[DFT (r2SCAN)] Hf3Co8Cu (space group R3m, #160), neutral Hf vacancy, 3a position, fractional coordinates 0, 0, 0.51, hafnium-rich environment: formation energy before relaxation = 3.23 eV, change in total magnetization = 2.3 μB
[DFT (r2SCAN)] grossite CaAl4O7, neutral O vacancy, 8f site at (0.12, 0.25, 0.65), O-rich conditions: formation energy before relaxation = 6.87 eV, change in total magnetization = 0.0 μB
[DFT (r2SCAN)] 4H-Ag, neutral Ag vacancy, 2a position, fractional coordinates 0, 0, 0, silver-rich environment: formation energy before relaxation = 0.87 eV, change in total magnetization = 0.0 μB
[DFT (r2SCAN)] ZrAu4 (space group Pnma), neutral Au vacancy, site 4c at 0.18 0.25 0.7, Au-rich: formation energy before relaxation = 0.75 eV, change in total magnetization = 0.0 μB
[r2SCAN+rVV10] InSiTe3 (space group P-31m), neutral Te vacancy, Te-rich: formation energy before relaxation = 2.29 eV, change in total magnetization = 0.0 μB
[r2SCAN+rVV10] InSn2Br5 (space group I4/mcm, #140), neutral In vacancy, In-rich growth conditions: formation energy before relaxation = 2.07 eV
[DFT (r2SCAN)] Ba2Nb5O9 (space group P4/mmm, #123), neutral O vacancy, Wyckoff site 2h, x = 0.5, y = 0.5, z = 0.16, oxygen-rich growth: formation energy before relaxation = 6.55 eV, change in total magnetization = 0.0 μB
[DFT (r2SCAN)] L12 VPd3, neutral vanadium vacancy, V-rich growth conditions: formation energy before relaxation = 1.69 eV, change in total magnetization = 1.8 μB
[DFT (r2SCAN)] Ca2Cu2Ag (space group C2/c, #15), neutral Cu vacancy, Cu-rich growth conditions: formation energy before relaxation = 0.48 eV, change in total magnetization = 0.0 μB
[DFT (r2SCAN)] SrMg2Ag (space group Cmcm, #63), neutral Mg vacancy, Mg-rich growth conditions: formation energy before relaxation = 1.21 eV, change in total magnetization = 0.0 μB
[DFT (r2SCAN)] La5Sn2Ge (space group Pbam, #55), neutral La vacancy, 2a position, fractional coordinates 0, 0, 0, lanthanum-rich environment: formation energy before relaxation = 1.88 eV
[r2SCAN+rVV10] hexagonal Ge2Sb2Te5 (space group P-3m1), neutral Ge vacancy, Ge-rich: formation energy before relaxation = 0.87 eV
[DFT (r2SCAN)] zinc blende MgS, neutral Mg vacancy, Mg-rich growth conditions: formation energy before relaxation = 6.84 eV, change in total magnetization = 2 μB